DFT results

compound, space group, theory, calculated energy band gap [eV]
C22H28K2O14, P-1, HSE06, 3.95